First-principles data

With r2SCAN+U+rVV10, we obtain for FeBr2·4H2O (space group P21/c) a rms displacement along one axis at 0 K (Fe) of 0.053 Å, a rms displacement along one axis at 0 K (O) of 0.080 Å, a rms displacement along one axis at 0 K (H) of 0.159 Å and a rms displacement along one axis at 0 K (Br) of 0.054 Å.

With r2SCAN+rVV10 with HSE06 band edges, we obtain for P on Si's site in Mg2SnSiAs4 (space group I-4) a transition level above valence band (+1/0) of 1.41 eV, a transition level below conduction band (+1/0) of 0.48 eV, a transition level above valence band (0/-1) of 1.57 eV and a transition level below conduction band (0/-1) of 0.32 eV.

Calculations on Pm-3m NdZn(110) on I-42d CuAlTe2(110) with r2SCAN+rVV10 (remark: this method failed a lab check: work of separation) yield a work of separation of 1.34 J/m².

With DFT-r2SCAN, we obtain for intermetallic CaY5Mg4 (space group P4/mmm, No. 123) a plasma frequency of 2.00 eV, a rms Fermi velocity of 2.35 ×10⁵ m/s, a resistivity times mean free path of 33.2 ×10⁻¹⁶ Ω m², a lowest plasma frequency of 1.48 eV, a highest plasma frequency of 2.21 eV and a resistivity times mean free path along best axis of 27.7 ×10⁻¹⁶ Ω m².

With DFT-r2SCAN, we obtain for PtGeSi (space group P2_1/c, No. 14) a volume of 17.6 Å³/atom.

With DFT-r2SCAN, we obtain for strontium gallium silicide (Sr3Ga4Si2) (space group C2/m, No. 12) a formation energy of -0.59 eV/atom.

With r2SCAN + SOC, we obtain for francium magnesium fluoride (Fr2MgF4) (space group I4/mmm, No. 139) a valence spin splitting of 0.00 meV, a valence spin splitting coefficient α of 0.00 eV Å, a conduction spin splitting of 0.00 meV and a conduction spin splitting coefficient α of 0.00 eV Å.

Calculations on intermetallic Zr8VSn2 (space group Immm, No. 71) with DFT-r2SCAN yield a states at the Fermi level per eV per atom of its element (Zr 4d) of 0.89, a states at the Fermi level per eV per atom of its element (V 3d) of 0.54, a states at the Fermi level per eV per atom of its element (Sn 5s) of 0.020 and a states at the Fermi level per eV per atom of its element (Sn 5p) of 0.17.

Calculations on BeSnSb2 (space group I-42d) with r2SCAN+rVV10 yield a distance to the next valence band of 0.00 eV.

With DFT-r2SCAN, we obtain for intermetallic La2NiGa12 (space group P4/nbm, No. 125) a colour CIELAB (L*) of 81, a colour CIELAB (a*) of 1, a colour CIELAB (b*) of -2 and a colour CIELAB (C*) of 2.

Calculations on Li2Au2SnPbO4 (space group C2, No. 5) with DFT-HSE06 yield an electron effective mass of 0.40 m_e.

Calculations on Co2FeSbO6 (space group Pna21) with r2SCAN+U yield a density of 5.81 g/cm³ and an energy above competing phases of 25 meV/atom.